Computed values

With DFT (r2SCAN), we obtain for triclinic TbMoO₄Br (P1̄, #2) an energy separation ΔE to the next valence band of 0.65 eV.
Calculations on triclinic Li₂UMo₂O₁₀ (P1̄, #2) with DFT (r2SCAN) yield an energy separation ΔE to the next valence band of 0.22 eV.
With DFT (r2SCAN), we obtain for Lu2WO6 (P212121) an energy separation ΔE to the next valence band of 0.00 eV.
Calculations on monoclinic BaH₄I₂O₁₀·2H₂O (C2/c, #15) with DFT (r2SCAN) yield an energy separation ΔE to the next valence band of 0.00 eV.
With r2SCAN+rVV10, we obtain for monoclinic Na₃DyTm₂Te₆ (C2/m, #12) an energy separation ΔE to the next valence band of 0.00 eV.
Calculations on K2PtTe2 (Immm) with r2SCAN+rVV10 yield an energy separation ΔE to the next valence band of 0.14 eV.
Calculations on monoclinic Zn₃(BO₃)₂ with DFT (r2SCAN) yield an energy separation ΔE to the next valence band of 0.05 eV.
With r2SCAN+rVV10, we obtain for triclinic C₁₅H₁₈N₂O₂S (P1̄, #2) an energy separation ΔE to the next valence band of 0.05 eV.
Calculations on perovskite SrHfS₃ with DFT (r2SCAN) yield an energy separation ΔE to the next valence band of 0.00 eV.
Calculations on RbNaZn2Sb2 (P-3m1) with r2SCAN+rVV10 yield an energy separation ΔE to the next valence band of 0.00 eV.
With DFT (r2SCAN), we obtain for monoclinic Ag₂PO₃F (C2/c, #15) an energy separation ΔE to the next valence band of 0.00 eV.
With DFT (r2SCAN), we obtain for Sr3PrRhO6 (R-3c) an energy separation ΔE to the next valence band of 0.00 eV.
With DFT (r2SCAN), we obtain for NaZnF3 (Pnma) an energy separation ΔE to the next valence band of 0.00 eV.
Calculations on cubic Sr₃LaP₃ (P2₁3, #198) with r2SCAN+rVV10 yield an energy separation ΔE to the next valence band of 0.00 eV.
With DFT (r2SCAN), we obtain for rhombohedral BaTiO₃ an energy separation ΔE to the next valence band of 0.02 eV.
With DFT (r2SCAN), we obtain for tetragonal Ca₂BeGe₂O₇ (P4̄2₁m, #113) an energy separation ΔE to the next valence band of 0.00 eV.